CoNi2Sb6 [P-31m] by DFT (r2SCAN) -> real part of the dielectric function at 633 nm 2.4, ε2 at 633 nm 50
Hf2TiNi9 [P4/mmm, No. 123] by DFT (r2SCAN) -> real part of the dielectric function at 633 nm 13, ε2 at 633 nm 53
Y6RhSe3S2 [C2/m, No. 12] by DFT (r2SCAN) -> real part of the dielectric function at 633 nm -0.87, ε2 at 633 nm 6.5
La6Ir2In [C2/m, No. 12] by DFT (r2SCAN) -> real part of the dielectric function at 633 nm -3.5, ε2 at 633 nm 19
MoMn2PtN [P4/mmm] by DFT (r2SCAN) -> real part of the dielectric function at 633 nm -2.5, ε2 at 633 nm 16
Au3Ge2 [Cmcm] by DFT (r2SCAN) -> real part of the dielectric function at 633 nm -20, ε2 at 633 nm 25
HfRh6SiP3 [P-6, No. 174] by DFT (r2SCAN) -> real part of the dielectric function at 633 nm 11, ε2 at 633 nm 22
Ba3CaZn3 [Cmcm, No. 63] by DFT (r2SCAN) -> real part of the dielectric function at 633 nm -8.8, ε2 at 633 nm 9.2
BaPt2ZnIn [I-4m2] by DFT (r2SCAN) -> real part of the dielectric function at 633 nm -4.7, ε2 at 633 nm 11
LaY2AlO [P4/mmm] by DFT (r2SCAN) -> real part of the dielectric function at 633 nm -8.6, ε2 at 633 nm 21
Ca2La3Ru [Immm, No. 71] by DFT (r2SCAN) -> real part of the dielectric function at 633 nm -6.5, ε2 at 633 nm 14
Pt9ZnSn2 [P4/mmm] by DFT (r2SCAN) -> real part of the dielectric function at 633 nm 5.7, ε2 at 633 nm 43
La2MgBi [P4/mmm, No. 123] by r²SCAN+rVV10 -> real part of the dielectric function at 633 nm 7.3, ε2 at 633 nm 23
NdCoGe [P4/nmm, No. 129] by DFT (r2SCAN) -> real part of the dielectric function at 633 nm 4.3, ε2 at 633 nm 14
Ca2Pt [P-62m] by DFT (r2SCAN) -> real part of the dielectric function at 633 nm -8.1, ε2 at 633 nm 13
Sr2Pd9Al16 [Immm] by DFT (r2SCAN) -> real part of the dielectric function at 633 nm -8.8, ε2 at 633 nm 12
Ti4Ir3Zn [Fmmm, No. 69] by DFT (r2SCAN) -> real part of the dielectric function at 633 nm 3.4, ε2 at 633 nm 23
SrPt2Sb2 [I4/mmm, No. 139] by DFT (r2SCAN) -> real part of the dielectric function at 633 nm 7.5, ε2 at 633 nm 19
Zr4InSi [P4/mcc, No. 124] by DFT (r2SCAN) -> real part of the dielectric function at 633 nm -2.3, ε2 at 633 nm 19
MgZrAs [P4/nmm] by DFT (r2SCAN) -> real part of the dielectric function at 633 nm 6.5, ε2 at 633 nm 13
La2ScPd4Sn3 [P-4m2, No. 115] by DFT (r2SCAN) -> real part of the dielectric function at 633 nm -1.5, ε2 at 633 nm 12
BaRh4Ge6 [I-42m, No. 121] by DFT (r2SCAN) -> real part of the dielectric function at 633 nm 14, ε2 at 633 nm 20
MgNi2P [Cmcm, No. 63] by DFT (r2SCAN) -> real part of the dielectric function at 633 nm 0.57, ε2 at 633 nm 17
Sr2CoN [P4/mmm] by r²SCAN+rVV10 -> real part of the dielectric function at 633 nm 4.9, ε2 at 633 nm 11
MnCuAu [I4mm, No. 107] by DFT (r2SCAN) -> real part of the dielectric function at 633 nm -0.78, ε2 at 633 nm 11
Sc7Au3N2 [Cmmm, No. 65] by DFT (r2SCAN) -> real part of the dielectric function at 633 nm 5.2, ε2 at 633 nm 13
Ta7Nb5 [Immm, No. 71] by DFT (r2SCAN) -> real part of the dielectric function at 633 nm -3.1, ε2 at 633 nm 9.3
hexagonal epsilon-niobium nitride by DFT (r2SCAN) -> real part of the dielectric function at 633 nm 25, ε2 at 633 nm 15
YCu3Ga4 [P4/mmm, No. 123] by DFT (r2SCAN) -> real part of the dielectric function at 633 nm -5.6, ε2 at 633 nm 17
Sc2Cu [Pnma] by DFT (r2SCAN) -> real part of the dielectric function at 633 nm -1.5, ε2 at 633 nm 16
orthorhombic CoTe2 [Pnnm] by DFT (r2SCAN) -> real part of the dielectric function at 633 nm 7.5, ε2 at 633 nm 18
YAgZn [C2/m, No. 12] by DFT (r2SCAN) -> real part of the dielectric function at 633 nm -9.4, ε2 at 633 nm 11